antifluorite Rb2Se (space group Fm-3m) / GLLB-SC / electron effective mass m* 0.39 m₀
In3TlBr4 (space group Pmmn) / r²SCAN / electron effective mass m* 0.28 m₀
zinc-blende CdTe (space group F-43m), +3% uniaxial strain along [001], other dimensions held / GGA-PBEsol / electron effective mass m* 0.05 m₀; vs observed: unstrained CdTe (F-43m): electron mass = 0.096 m_e (298 K, density-of-states)
Al2ScInN4 (space group P3m1), -1% (10-10) biaxial strain / GGA-PBE / electron effective mass m* 0.27 m₀
AlSb (aluminum antimonide) (space group F-43m), +0.75% strain applied along the [111] axis / GGA-PBEsol / electron effective mass m* 0.34 m₀; vs observed: unstrained AlSb (zincblende, F-43m): electron mass = 0.39 m_e (X minimum)
ZrHfY4O10 (space group Amm2) / GGA-PBE / electron effective mass m* 0.53 m₀
rhombohedral BTO, -1.5% strain applied along the [0001] axis / GGA-PBE / electron effective mass m* 0.86 m₀; vs observed: unstrained BaTiO3 (P4mm): electron mass = 6.5 m_e
ScIn2N3 (space group P-3m1) / r²SCAN / electron effective mass m* 0.17 m₀
PtHfSi (space group F-43m), -1.2% (001) biaxial strain / GLLB-SC (remark: doubtful) / electron effective mass m* 0.91 m₀
HfNI (space group R-3m) / r²SCAN+D4 / electron effective mass m* 0.95 m₀
Zr3HfO8 (space group P-4m2), +1.2% strain applied along the [001] axis / GGA-PBEsol / electron effective mass m* 0.88 m₀
antifluorite lithium sulfide (space group Fm-3m) / GGA-PBEsol / electron effective mass m* 0.39 m₀
BaCdF4 (space group P4/mmm) / LDA / electron effective mass m* 0.47 m₀
ScSI (space group Pmmn) / r²SCAN / electron effective mass m* 2.13 m₀
GeSiC2 (space group R3m), +0.8% (0001) biaxial strain / GFN1-xTB (tight binding) / electron effective mass m* 0.35 m₀
BiIBrCl (space group Pnma) / r²SCAN+D4 / electron effective mass m* 0.64 m₀
ZrICl (space group P2_1/m) / r²SCAN, without spin-orbit coupling / electron effective mass m* 0.90 m₀
KMgH3 (potassium magnesium hydride) (space group Pm-3m), -2.25% strain applied along the [111] axis / mBJ / electron effective mass m* 0.46 m₀
NaCl-type calcium sulfide, -1.2% strain applied along the [001] axis / WC (remark: doubtful) / electron effective mass m* 0.40 m₀
zinc-blende BP (space group F-43m), +0.75% biaxial strain in the (110) plane / r²SCAN (remark: doubtful) / electron effective mass m* 0.31 m₀; vs observed: unstrained BP (zincblende, F-43m): electron mass = 0.67 m_e (300 K)
rock salt strontium sulfide / LDA / electron effective mass m* 0.38 m₀
zinc blende ZnS, +0.8% (001) biaxial strain / LDA / electron effective mass m* 0.16 m₀; vs observed: unstrained ZnS (zincblende, F-43m): electron mass = 0.3 m_e (298 K)
Li2SnO3 (lithium stannate) (space group C2/c) / r²SCAN / electron effective mass m* 0.40 m₀
MoS2 (molybdenum disulphide), 2D sheet, biaxial in-plane strain ε = -1.2% / GLLB-SC / electron effective mass m* 0.46 m₀